DFT results

At the DFT (r2SCAN) level, FeP4 (C2221) (at 600 K) shows a cubic-to-harmonic force ratio in percent at classical thermal displacements of 17, a percentage share of four-phonon interactions in the scattering of heat-conducting phonons of 7 and a coherence contribution to lattice thermal conductivity in percent of 1. According to r²SCAN+rVV10, Sr2CaMgSe4 (P2/m) has a calculated Eg (direct) of 2.59 eV. At the hybrid DFT (HSE06) level, As1 Os1 Sb1 (Pmn2₁) shows a calculated Eg (direct) of 1.53 eV, a calculated band gap in the presence of spin-orbit coupling of 1.01 eV and a calculated Eg^dir (with SOC) of 1.42 eV. At the r²SCAN+rVV10 level, a 2D form of Cl3 Mo1 N1 (P1̄) (1 layer thick) shows an energy of cleavage of 0.17 J/m^2. According to r²SCAN+rVV10, Rb2PaSnTe4 (P2/m) has an atomisation energy per atom of 3.76 eV atom⁻¹, a mass per unit volume of 5.60 g/cm3 and a formation energy with SOC of -0.998 eV atom⁻¹. According to DFT (r2SCAN), SnHf4O9 (C2) has a lowest zone-center optical phonon frequency (negative if imaginary) of -50.14 cm-1, an ε∞ (isotropic average) of 3.853 and a static refractive index n(0) averaged over directions of 1.963. According to r²SCAN+rVV10, Ag1 Mn1 Na1 Te3 (P2₁/m) has an EFG Vzz (Na) of 0.21 ×10²¹ V/m², a (Vxx − Vyy)/Vzz at the Na site of 0.25, an absolute value of the nuclear quadrupole coupling constant of sodium of 0.522 MHz, a highest pure quadrupole resonance frequency of sodium of 0.264 MHz, an EFG Vzz (Ag) of -1.39 ×10²¹ V/m² and a (Vxx − Vyy)/Vzz at the Ag site of 0.32. At the r²SCAN+rVV10 level, ZnV2O2F8 (P-1) shows a monolayer thickness excluding van der Waals radii of 6.05 Å, a stacking period per layer in the parent crystal of 6.49 Å and a closest interlayer contact distance of 2.89 Å. At the DFT (r2SCAN) level, a dilute solid solution of gallium in tetragonal Mo₅Si₃ (I4/mcm) (remark: it replaces Si; with a chemical potential of -0.75 eV for the replaced atom) shows a heat of solution ΔH_sol from the pure element of -0.06 eV. According to r²SCAN shifted to the HSE06 gap + SOC, Hg1 I2 Pb2 S2 (C2/m) has a refractive index n (λ → ∞) of 2.72, an optical dielectric constant of 7.41, a real refractive index (589 nm) of 3.06, a birefringence in the long-wavelength limit of 0.086, an optical birefringence at 589 nm of 0.168 and a photon energy at which the direct absorption coefficient reaches 1 μm⁻¹ of 2.57 eV. At the r²SCAN+rVV10 level, Mn1 Pt1 S2 Se2 (P2₁/m) (2/2 SL) shows a magnetization M of 0.50 μB/atom. At the DFT (r2SCAN) level, BaZn2(PO4)2 (P21/c) shows an energy offset between the first and second valence bands of 0.00 eV. At the r²SCAN + SOC level, B2 Fe1 Ti2 (Cmmm) shows a MAE per unit volume of 0.069 MJ/m³ and an E_MCA of 0.022 meV per magnetic atom. At the r²SCAN+rVV10 level, AgCuZrTe3 (C2/m) shows a formation enthalpy of -0.59 eV atom⁻¹. At the r²SCAN+rVV10 level, Cl6 Hf1 Sr1 (R3̄) shows a calculated Eg (direct) of 4.66 eV and a calculated band gap in the presence of spin-orbit coupling of 4.49 eV. At the DFT (r2SCAN) level, Al1 Ca2 Si3 (Imm2) shows a R(450 nm) of 39 %, a R(550 nm) of 39 %, a R(633 nm) of 45 % and a R(650 nm) of 46 %. According to r²SCAN+U+rVV10 shifted to the HSE06 gap, Br4 Fe1 K1 Rb1 (P1̄) has a photon energy at which the direct absorption coefficient reaches 1 μm⁻¹ of 3.86 eV, a calculated energy difference ΔE (absorption onset minus band gap) of 0.25 eV, a photon energy at which the direct absorption coefficient reaches 10 μm⁻¹ of 4.92 eV, a coefficient of direct absorption for 589 nm light of 0.00 per μm and a η_max of an ideal 0.5 μm thick solar cell (direct transitions only) of 0.2 %. According to r²SCAN+U, scaled to measurement, geikielite (MgTiO3) (R-3) has a photoluminescence (PL) emission energy of divalent manganese from r2SCAN with a Hubbard U correction of 1.71 eV. According to DFT (r2SCAN), As2 S1 Sc3 (Immm) has a magnetization M of 0.00 μB/atom. At the DFT (r2SCAN) level, Co2 Cu1 Y3 (P4/mmm) shows an EFG Vzz (Co) of 0.67 ×10²¹ V/m², a (Vxx − Vyy)/Vzz at the Co site of 0.00, an absolute value of the nuclear quadrupole coupling constant of cobalt of 6.85 MHz, a highest pure quadrupole resonance frequency of cobalt of 1.47 MHz, an EFG Vzz (Cu) of -2.55 ×10²¹ V/m² and a (Vxx − Vyy)/Vzz at the Cu site of 0.00. At the DFT-LDA level, MgCd3Se2Te2 (Cmm2) (remark: doubtful: it includes the strain energy of another functional's geometry) shows a formation enthalpy of -0.48 eV atom⁻¹. At the DFT (r2SCAN) level, Au2 Ba3 Ga4 (C2/m) shows a width of the photon-energy range with hyperbolic dispersion of 0.00 eV and a mean imaginary part of the interband dielectric function from 800 to 2500 nm of 29. At the DFT (r2SCAN) level, C4 Hf1 Nb3 (Cmmm) shows a nearest-neighbour Nb–C distance of 2.24 Å and a nearest-neighbour Hf–C distance of 2.28 Å. At the r²SCAN+rVV10 level, Ge1 Rb3 Se8 U3 (R3̄m) shows a plasma frequency ωp of 1.23 eV, an rms Fermi velocity ⟨v_F²⟩^(1/2) of 2.58 ×10⁵ m/s, an electrical resistivity times electron MFP of 87.3 ×10⁻¹⁶ Ω m², a minimum unscreened plasma frequency of 0.02 eV, a maximum plasma frequency of 1.50 eV and a best-axis ρλ of 58.2 ×10⁻¹⁶ Ω m². At the r²SCAN shifted to the HSE06 gap level, C1 K1 N5 O1 (P2₁/c) shows a calculated energy difference ΔE (absorption onset minus band gap) of 0.00 eV, a photon energy at which the direct absorption coefficient reaches 10 μm⁻¹ of 2.42 eV, a coefficient of direct absorption for 589 nm light of 0.00 per μm and a η_max of an ideal 0.5 μm thick solar cell (direct transitions only) of 13.4 %. According to hybrid DFT (HSE06), the Al_{Ti}-Mg_{Ti} associate in rutile TiO₂ (P4₂/mnm) (remark: sensitive to the host's soft mode) has a total magnetic moment in charge state 0 of 1 μ_B and a total magnetic moment in charge state -3 of 0 μ_B. According to DD-RSH-CAM, the Ba_{Sc} defect in Ba3 O9 Sc4 (R3̄m) (Wyckoff site 6c, atomic coordinates 0, 0, 0.16) (remark: further charges may be stable) has an ε(0/−) − Ev of 1.98 eV and an Ec − ε(0/−) of 4.12 eV. At the DFT (r2SCAN) level, O9 Sr4 Ta2 (P3̄c1) shows a band gap pressure coefficient of 33.6 meV/GPa, a calculated slope of Eg versus the natural logarithm of volume of -3.48 eV, a calculated direct-gap volume deformation potential aV of -3.48 eV and a bulk modulus B of 104 GPa. At the DFT (r2SCAN) level, Rh1 Ti2 (I4/mmm) shows an elastic tensor component C11 of 311 GPa, an elastic tensor component C12 of 108 GPa, an elastic tensor component C13 of 121 GPa, an elastic tensor component C33 of 250 GPa, an elastic tensor component C44 of 101 GPa and an elastic tensor component C66 of 82.0 GPa. According to hybrid DFT (HSE06), C₂₈H₂₆N₄O₈ (P1̄) has a calculated Eg (direct) of 4.25 eV and a calculated band gap in the presence of spin-orbit coupling of 4.21 eV. According to r²SCAN+rVV10, Ce1 Na2 Se4 Tl1 (P2/m) has an EFG Vzz (Tl) of 9.12 ×10²¹ V/m² and a (Vxx − Vyy)/Vzz at the Tl site of 0.23. At the DFT (r2SCAN) level, Mn1 Sb1 Sn1 (Fmmm) shows a manganese 3d density of states at the Fermi energy per eV per manganese atom of 0.56, a tin 5s density of states at the Fermi energy per eV per tin atom of 0.048, a tin 5p density of states at the Fermi energy per eV per tin atom of 0.37, an antimony 5s density of states at the Fermi energy per eV per antimony atom of 0.035 and an antimony 5p density of states at the Fermi energy per eV per antimony atom of 0.37.